Calculated properties

Compound  Space group  Functional  Result
chalcopyrite AgGaTe2  -  LDA  volume of the unit cell (Z = 4) 472.5 Å³; volume per atom 29.53 Å³
rhombohedral Na1 S2 Sc1  #166  r2SCAN  volume of the unit cell (hexagonal axes) 241.1 Å³; number of atoms in the cell 12
monoclinic Ga1 In3 Mg2 O12 Zn4  #6  PBEsol  volume of the unit cell 272.3 Å³; number of formula units Z 1
orthorhombic Ag5 Hf6 Zn1  #35  N12  volume of the unit cell (24 atoms) 451.7 Å³